CaYAuTe2Se in Cmcm by r2SCAN+rVV10 → Bader partial charge averaged over Ca sites 1.50 e, Bader partial charge averaged over Y sites 1.89 e, Bader partial charge averaged over Au sites -0.38 e, Bader partial charge averaged over Te sites -0.99 e, Bader partial charge averaged over Se sites -1.03 e
La6InSn2 in P-62m, #189 by r²SCAN → DOS at the Fermi level (SOC included) 0.74 per eV per atom
LaMoO4 in P4/nbm by r2SCAN+U → m_e* in the ab plane 1.2 mₑ, electron effective mass along c 1.2 mₑ
SrAs in P-62m, #189, substitutional sulfur impurity at the arsenic site (SAs), 4h site at (1/3, 2/3, 0.21) by r2SCAN+rVV10 with HSE06 band edges (remark: further charges may be stable) → ZPL of the conduction-band-to-defect transition (initial charge state 0) 0.45 eV, lattice reorganization energy λ (e⁻ capture, initial q = 0) 0.36 eV, average phonon energy ⟨ħω⟩ for electron trapping at a defect of charge 0 18 meV, lower limit of the Huang-Rhys parameter for electron capture at q = 0 19.9, classical barrier for electron capture by multiphonon emission at a center of charge 0 0.01 eV
Ir2CuAl8 in Immm by r²SCAN → principal component of the electric field gradient at the copper site -2.22 ×10²¹ V/m², Cu quadrupolar asymmetry parameter η_Q 0.91, absolute value of eQV_zz/h at the copper nucleus 11.8 MHz, highest zero-field quadrupole resonance frequency of the Cu nuclei 6.67 MHz
1:2 ordered perovskite barium magnesium tantalate by r2SCAN + spin-orbit coupling → spin splitting of the valence band 0.00 meV, linear-in-k valence-band spin-splitting parameter 0.00 eV Å, spin-orbit split-off energy of the conduction band 0.33 eV, spin-orbit-induced spin splitting in the conduction band 0.00 meV, CB spin-splitting coefficient α 0.00 eV Å
AgCrP2S6 in P2/c, sheet, 1 layer by PBEsol+DMFT (remark: not the ground state) → max. long-lived d moment (PM state) 3.142 μ_B, max. d-shell μ_inst 3.349 μ_B
W2AlInO8 in Pmmm by PBEsol (remark: doubtful: the cell and its end members may not have kept one structure) → excess enthalpy over a mechanical mixture of Pmmm WAlO4 and Pmmm WInO4 29.40 meV per atom